DFT results

## tetragonal rutile tin dioxide
r2SCANh results
unit cell volume (Z = 2): 71.70 Å³

## CuAu-ordered AlGaAs2
PBE+D3 results
unit cell volume: 93.26 Å³
number of formula units Z: 1

## Co5Si3 (Cmmm)
DFT-r2SCAN results
unit cell volume (16 atoms): 166.2 Å³

## ZrTi3O8 (P2/m)
DFT-PBE results
unit cell volume: 134.9 Å³
number of formula units Z: 1

## Nb2SiC (P63/mmc, #194)
DFT-r2SCAN results
unit cell volume: 111.2 Å³
number of formula units Z: 2

## ZnZrN (P3)
DFT-r2SCAN results
unit cell volume: 940.3 Å³
number of atoms in the cell: 72

## Cs2KCo2O5 (Cm, #8)
r2SCAN+U results
unit cell volume: 464.8 Å³
number of formula units Z: 2

## Zn4CO (P1, #1)
DFT-r2SCAN results
unit cell volume: 658.1 Å³
number of formula units Z: 8

## SrPbS2 (R-3m, #166)
vdW-DF2 results
unit cell volume (hexagonal axes, 12 atoms): 351.7 Å³

## β-pyrochlore CsOs2O6
vdW-DF3-opt2 results
unit cell volume (Z = 8): 1054 Å³

## CuAlS2 (copper aluminum disulfide) (R3m, #160)
HSE06+D3 results
unit cell volume (hexagonal axes, 12 atoms): 216.8 Å³

## FeC4N6 (P42/mnm, #136)
PET-OMat-S+D3(BJ) (machine-learned potential) results
unit cell volume (Z = 2): 289.9 Å³

## rock-salt CaSe (Fm-3m)
revPBE results
unit cell volume (8 atoms): 218.1 Å³
volume per atom: 27.27 Å³

## ZrNbCr4 (F-43m)
DFT-HSE06 results
unit cell volume (Z = 4): 337.9 Å³

## Y3PdZn3Ge2 (P-62m, #189)
DFT-r2SCAN results
unit cell volume (Z = 1): 176.1 Å³

## ordered Hg0.4Zn0.6Te (Cm, #8)
Stillinger-Weber (force field) results
unit cell volume: 607.7 Å³
number of atoms in the cell: 20

## ScMg2 (Cmcm)
r2SCAN+D3(BJ) results
unit cell volume: 268.8 Å³
number of formula units Z: 4

## Hg3Se2Cl2 (I213, #199)
HSE06+D3 results
unit cell volume (28 atoms): 732.8 Å³

## Ga2InN2Sb (Cm)
DFT-r2SCAN results
unit cell volume (Z = 2): 206.3 Å³
volume per atom: 17.19 Å³

## Y3PdAg2 (P4/mmm)
DFT-PBEsol results
unit cell volume: 133.1 Å³
number of atoms in the cell: 6
volume per atom: 22.18 Å³

## Ta11TcGe24 (C222, #21)
DFT-r2SCAN results
unit cell volume: 1146 Å³
number of atoms in the cell: 72

## Ti7CN6 (R-3m, #166)
PET-OMat-S (machine-learned potential) results
unit cell volume (hexagonal axes): 407.5 Å³
number of atoms in the cell: 42

## Pt2Ge3 (P63/mmc, #194)
DFT-r2SCAN results
unit cell volume: 177.8 Å³
number of atoms in the cell: 10

## Mo3Bi (I4/mmm)
r2SCAN+rVV10 results
unit cell volume: 1891 Å³
number of atoms in the cell: 96

## Zn6S2SeTe3 (P3m1, #156)
PET-OMat-S (machine-learned potential) results
unit cell volume (12 atoms): 304.4 Å³
volume per atom: 25.37 Å³

## NiMoO3 (R-3)
DFT-PBEsol results
unit cell volume (hexagonal axes): 296.8 Å³
number of formula units Z: 6

## BiSiB3O8 (P21/c, #14)
DFT (LDA) results
unit cell volume (52 atoms): 498.2 Å³

## GeTiO4 (F-43m, #216)
DFT-r2SCAN results
unit cell volume: 546.5 Å³
number of formula units Z: 4
volume per atom: 22.77 Å³

## Ba4Ce4O11(O2) (Pm, #6)
DFT-r2SCAN results
unit cell volume: 350.5 Å³
number of atoms in the cell: 21
volume per atom: 16.69 Å³

## Cu2FeI4 (I-42m, #121)
DFT-PBEsol results
unit cell volume: 412.1 Å³
number of formula units Z: 2
volume per atom: 29.44 Å³

## Zn3Te2Se (Immm, #71)
SevenNet-l3i5 (machine-learned potential) results
unit cell volume: 270.4 Å³
number of atoms in the cell: 12

## NaTiCl4 (Cmcm, #63)
r2SCAN+rVV10 results
unit cell volume: 558.5 Å³
number of atoms in the cell: 24
volume per atom: 23.27 Å³